Computed values

HfTaN₃ in Pnma by r²SCAN -> cell volume per atom 10.5 Å³ per atom
Cu₃Au(111) on a MoSi₂(001) (molybdenum disilicide type) substrate by r²SCAN+rVV10 -> ideal work of separation 3.09 J/m2, work of adhesion W_ad (at most 2γ_metal) 3.09 J/m2, contact angle 26 degrees, interfacial separation 1.79 Å
Cd5TeSe4 in P3m1 by r²SCAN+rVV10 and r²SCAN (remark: signs depend on the cell's orientation) -> piezoelectric constant d15 11.1 pC/N, piezoelectric constant d22 -1.2 pC/N, piezoelectric constant d31 3.8 pC/N, piezoelectric constant d33 -7.4 pC/N
CrVO₃ in P1 by r²SCAN+U -> theoretical E_g 1.06 eV
EuZn₂Ge₂ in P4/nmm by r²SCAN -> Ge 4s orbital occupancy per atom 1.5, occupied Ge 4s band center relative to the Fermi level -8.79 eV, Ge 4p orbital occupancy per atom 3.4, occupied Ge 4p band center relative to the Fermi level -3.18 eV
Ca₈Pd₂Cu in Cm by r²SCAN -> bare plasma frequency ω_pl 2.57 eV, Fermi velocity v_F (rms) 3.52 ×10⁵ m/s, ρ_0λ product 28.1 ×10⁻¹⁶ Ω m², plasma frequency along the direction where it is lowest 2.51 eV, maximum plasma frequency 2.60 eV, ρλ product along the best axis 27.3 ×10⁻¹⁶ Ω m²
Hf₃Mo₂Ge₃ in P6₃/mcm by r²SCAN -> average energy of a set of vacancies 1.67 eV
CuPdSe₄ in P2/c by r²SCAN -> electric field gradient (EFG) V_zz at copper nuclei -0.96 ×10²¹ V/m², copper electric field gradient (EFG) asymmetry parameter 0.78, magnitude of e²qQ/h at the Cu site 5.09 MHz, highest-frequency Cu NQR line 2.79 MHz
Lu₃Be₂Si₄ in C2/m by r²SCAN -> volume-normalized absorption cross section of a small nanosphere in water (400–700 nm) 13 μm²/μm³, volume-normalized absorption cross section of a small nanosphere in water (700–1350 nm) 4.6 μm²/μm³
FePd₄Au₃ in P4/mmm by r²SCAN -> CIE 1976 lightness 84, redness (a*) 0.00, yellowness (b*) 4, CIELAB chroma C* 4
ZrSn₂S₅Se in P3m1 by HSE06+D3(BJ) (remark: without LO-TO splitting) -> ω_max(Γ) 370 cm-1
AlCrSbO₆ in P4₂nm, (110)-oriented surface, outermost layer 3 O, subsurface Al₂Cr₂Sb₂O₆ by r²SCAN+U -> E_SS − E_V (filled surface states) 0.20 eV, onset of empty surface states below the bulk CB edge 0.12 eV, mean in-plane tensile surface stress 1.3 N/m
Cu₂MoO₄ in P2/c, temperature: 300 by Boltzmann equation in r²SCAN+U -> average lattice thermal conductivity at 300 K from the Boltzmann transport equation with r2SCAN+U 3.39 W m-1 K-1, smallest principal value of the lattice thermal conductivity tensor at 300 K from the Boltzmann transport equation with r²SCAN+U 0.93 W m-1 K-1, κ_lat anisotropy ratio (max/min) at 300 K from BTE calculations using r2SCAN with a Hubbard U correction 7.39, r2SCAN+U BTE mode-averaged phonon linewidth normalized by frequency at 300 K 4.32 %, wave-like tunneling fraction of the lattice thermal conductivity at 300 K from the Boltzmann transport equation with r2SCAN+U 9.86 %
Au2Ag8InSb in C2/m by PBEsol -> frequency of the lowest Γ-point optical mode (negative values denote imaginary frequencies) 51.44 cm-1
CrO3 in Ama2 by r²SCAN+rVV10 -> ρ_calc 3.02 g/cm^3, energy relative to competing phases 43 meV/atom, E_coh 4.73 eV per atom; vs experiment: density = 2.8 g/cm³, cohesive energy = 1733.6 kJ/mol (standard enthalpy of atomisation at 298 K)
LaYRhPt in Amm2 by r²SCAN -> La 5d projected DOS at the Fermi level (states/eV per La atom) 0.60, La 4f projected DOS at the Fermi level (states/eV per La atom) 0.062, Y 4d projected DOS at the Fermi level (states/eV per Y atom) 0.69, Rh 4d projected DOS at the Fermi level (states/eV per Rh atom) 0.20, Pt 5d projected DOS at the Fermi level (states/eV per Pt atom) 0.096